{"compound": "aluminum vanadate", "space_group": "I-4m2", "system": "ε_biax = +1% in the (100) plane, all other strains zero", "method": "PW91", "hole effective mass (harmonic mean over directions) [m_0]": 2.015, "elastic strain energy [meV per atom]": 2.519, "⟨σ_∥⟩ (tension positive) [GPa]": 3.774}
{"compound": "GeSi9", "space_group": "I-4", "method": "GGA-PBEsol", "hole effective mass (harmonic mean over directions) [m_0]": 0.208, "VRH shear modulus G [GPa]": 60.84, "polycrystalline Young's modulus (Hill) [GPa]": 149.4, "C11 [GPa]": 162.6, "C12 [GPa]": 50.80}
{"compound": "B2PN", "space_group": "Cm", "method": "r2SCAN+rVV10", "hole effective mass (harmonic mean over directions) [m_0]": 0.468}
{"compound": "Al2BP3", "space_group": "I-4m2", "system": "-1% [100] uniaxial strain", "method": "DFT-LDA", "hole effective mass (harmonic mean over directions) [m_0]": 0.337}